Simulation summary

When Cd₅Se₃Te₂ (R3m, no. 160) (uniaxial strain ∥ [0001]: +1.5%, transverse dimensions constant) is calculated with HSE06, the min. optical phonon freq. at Γ (imag. as negative) is 23.20 cm^-1.
We ran r²SCAN on CaAg11Zn (C2/m) and found that its unscreened free-carrier plasma energy ħω_p is 6.29 eV, its minimum unscreened ħω_p over polarizations is 5.60 eV, its lowest-energy plasmon is 7.52 eV, its −ε_1/ε_2 at 633 nm is 3.1, its solar-weighted absorptance of an optically thick sample is 15 % and its visible transmittance T_vis at a film thickness of 10 nm is 45 %.
When BaCa₂MgSi₂O₈ (P3̄, no. 147) is calculated with AFQMC on cohesion (with the RPA's size correction), the AFQMC cohesive energy is 6.055 eV/atom and the ratio of the correlation contribution to the total cohesive energy is 30 %.
We ran r²SCAN with HSE06 band edges on WSi2 on InAs(001) (remark: this method failed a lab check: a barrier's change between two contacts on one III–V crystal; this method failed a lab check: a barrier's change between two nitrides or other such compounds on Si or Ge) and found that its barrier height Φ_Bn is -0.280 eV and its barrier height Φ_Bp is 0.529 eV.
We ran HSE06 on a nearest-neighbor Liᵢ–Al_{Si} pair in diamond cubic Si and found that its E_bind (positive if bound) for (Al_{Si}-Liᵢ)× from Al_{Si}′ + Liᵢ• is 0.55 eV.
We ran MS2 on Li₅PTe (P4/mmm, no. 123) and found that its mean atomic volume is 16.9 Å^3/atom.
We ran r²SCAN on HfMnSe₄ (C2/m, no. 12) (remark: doubtful: it includes the strain energy of another functional's geometry) and found that its formation energy is -1.06 eV/atom.
We ran r²SCAN+U on FeScIrO₆ (P3̄1c, no. 163) and found that its one-dimensional rms displacement of Fe atoms at 298 K is 0.071 Å, its one-dimensional rms displacement of Sc atoms at 298 K is 0.072 Å, its one-dimensional rms displacement of Ir atoms at 298 K is 0.051 Å and its one-dimensional rms displacement of O atoms at 298 K is 0.072 Å.
When V₂RhNi (P4/mmm, no. 123) is calculated with AM05, the density of states within about 0.2 eV of the Fermi energy is 1.159 states/eV per atom and the average band velocity magnitude at E_F is 3.216 10⁵ m/s.
When K₃Th₂NpN₆ (C2/m, no. 12) is calculated with r²SCAN, the electron effective mass for density of states calculations is 28 m₀, the effective DOS N_c (T = 300 K) is 3.7e+21 per cm³, the spacing of the two lowest CBs is 0.41 eV, the hole effective mass is 1.5 m₀, the DOS effective mass m*_DOS (holes) is 3.3 m₀ and the effective density of states in the valence band at 300 K is 1.5e+20 per cm³.
We ran r²SCAN on K₃ScZr₂S₆ (C2/m, no. 12) and found that its mean atomic volume is 22.7 Å^3/atom.
When SrInAl (Ima2, no. 46) is calculated with r²SCAN, the elastic shear modulus is 30.2 GPa, the Young's modulus of elasticity is 73.6 GPa, the negative ratio of transverse to axial strain is 0.22, the mass per unit volume is 4.63 g/cm³, the bulk modulus B is 43.6 GPa and the universal anisotropy is 0.24.